LaNiPdSnSb (P4/nmm, tetragonal) by r2SCAN meta-GGA (remark: metallic, and in good metals electrons carry most of the heat) => Pugh's ratio B/G 2.53, longitudinal sound velocity 4.31 km s⁻¹, shear sound velocity 2.19 km s⁻¹, Debye sound velocity v$_D$ 2.46 km s⁻¹, θ$_D$ 264 K, lower limit of lattice thermal conductivity 0.63 W m⁻¹ K⁻¹